Calculated properties

Im-3m Nb(100) on Fm-3m PbS(100) | r2SCAN+rVV10 | shortest nearest-neighbor distance across the interface: 2.43 Å | dipole-induced potential shift at the interface: -0.45 eV
WP₂(111)/Ba₃As₁₄(010) | r2SCAN+rVV10 | shortest nearest-neighbor distance across the interface: 2.29 Å | dipole-induced potential shift at the interface: 0.10 eV
I-4 ZnGa2Se4(001) on Fd-3m Si(100), fit 2 | r2SCAN+rVV10 | shortest nearest-neighbor distance across the interface: 2.33 Å
HoTe(100)/ZnSe(110) | r2SCAN+rVV10 | shortest nearest-neighbor distance across the interface: 2.74 Å | dipole-induced potential shift at the interface: -1.00 eV
P-6m2 WC(10-10) on 4H SiC(10-10) | r2SCAN+rVV10 | shortest nearest-neighbor distance across the interface: 1.56 Å | dipole-induced potential shift at the interface: 0.95 eV
Fm-3m Ir(110) on Pnma GeSe(100) | r2SCAN+rVV10 | shortest nearest-neighbor distance across the interface: 2.40 Å | dipole-induced potential shift at the interface: 0.84 eV
BaTe(100)/SiO₂(001) [P4₁2₁2] | r2SCAN+rVV10 | shortest nearest-neighbor distance across the interface: 2.49 Å | dipole-induced potential shift at the interface: -2.19 eV
ZrSiS(001)/Ge₂As₂Te₅(0001), lattice match 2 | r2SCAN+rVV10 | shortest nearest-neighbor distance across the interface: 3.53 Å | dipole-induced potential shift at the interface: 0.253 eV
cubic C(110)/AgInSe₂(110) | r2SCAN+rVV10 | shortest nearest-neighbor distance across the interface: 1.99 Å
TbHg(100)/CaHCl(001) | r2SCAN+rVV10 | shortest nearest-neighbor distance across the interface: 2.74 Å | dipole-induced potential shift at the interface: 0.65 eV
K(100)/YTaO₄(001) | r2SCAN+rVV10 | shortest nearest-neighbor distance across the interface: 2.66 Å | dipole-induced potential shift at the interface: -1.12 eV
Fd-3m LiGa(111) on I222 Ag2BaSnSe4(100) | r2SCAN+rVV10 | shortest nearest-neighbor distance across the interface: 2.44 Å | dipole-induced potential shift at the interface: -1.68 eV
TaN(101̄0) [P6̄m2]/CrSi₂(101̄0) | r2SCAN+rVV10 | shortest nearest-neighbor distance across the interface: 1.78 Å
Fm-3m Co2MnGe(110) on Cmc21 HfGeTe4(010) | r2SCAN+rVV10 | shortest nearest-neighbor distance across the interface: 2.50 Å | dipole-induced potential shift at the interface: -0.0883 eV
YSi(001)/MgAl₂O₄(110) | r2SCAN+rVV10 | shortest nearest-neighbor distance across the interface: 2.16 Å | dipole-induced potential shift at the interface: 0.09 eV
CdSnP₂(100)/MgSiAs₂(001) | r2SCAN+rVV10 | distance between the closest film and substrate atoms: 2.21 Å
SiO₂(100) [P4₁2₁2]/CuInSe₂(110) | r2SCAN+rVV10 | shortest nearest-neighbor distance across the interface: 2.04 Å
InP(100)/Si(100) | r2SCAN+rVV10 | shortest nearest-neighbor distance across the interface: 2.24 Å
VNi₃(112)/ScAlCO(101̄1) | r2SCAN+rVV10 | shortest nearest-neighbor distance across the interface: 1.95 Å | dipole-induced potential shift at the interface: 2.42 eV
Sb(0001)/Sb₂TeSe₂(0001) | r2SCAN+rVV10 | shortest nearest-neighbor distance across the interface: 3.78 Å | dipole-induced potential shift at the interface: -0.116 eV
PdTe₂(0001)/Pd₃S(001) | r2SCAN+rVV10 | shortest nearest-neighbor distance across the interface: 2.57 Å | work function of PdTe₂ minus that of Pd₃S: 0.52 eV
CaSO₄(001)/Si(111) | r2SCAN+rVV10 | shortest nearest-neighbor distance across the interface: 1.86 Å
TiSi₂(021) [Cmcm]/SrAl₄O₇(110) | r2SCAN+rVV10 | shortest nearest-neighbor distance across the interface: 1.70 Å | dipole-induced potential shift at the interface: 2.20 eV
CaF₂(111)/SiO₂(101) [I4̄2d], lattice match 2 | r2SCAN+rVV10 | shortest nearest-neighbor distance across the interface: 1.60 Å
Ta₂N(101̄0)/CuCl(110) | r2SCAN+rVV10 | shortest nearest-neighbor distance across the interface: 2.10 Å | dipole-induced potential shift at the interface: -0.14 eV
Pm-3n Cr3Si(110) on P21/m HfSe3(001) | r2SCAN+rVV10 | shortest nearest-neighbor distance across the interface: 2.27 Å | dipole-induced potential shift at the interface: -0.56 eV
SiO₂(101) [I4̄2d]/NiTiO₃(0001) | r2SCAN+rVV10 | shortest nearest-neighbor distance across the interface: 1.70 Å
Pd(110)/Ta₅B₆(010) | r2SCAN+rVV10 | shortest nearest-neighbor distance across the interface: 1.91 Å
Ag(110)/CaGa₂As₂(112̄0) | r2SCAN+rVV10 | shortest nearest-neighbor distance across the interface: 2.54 Å | dipole-induced potential shift at the interface: 0.541 eV
LaRh₂(111)/rhombohedral Al₂O₃(0001) | r2SCAN+rVV10 | shortest nearest-neighbor distance across the interface: 2.57 Å | dipole-induced potential shift at the interface: -1.03 eV
Co₂Al₉(101)/Cu₂MgSiSe₄(110) | r2SCAN+rVV10 | shortest nearest-neighbor distance across the interface: 2.41 Å
VP(101̄0)/Rb₂HgO₂(001) | r2SCAN+rVV10 | shortest nearest-neighbor distance across the interface: 3.48 Å | dipole-induced potential shift at the interface: 1.88 eV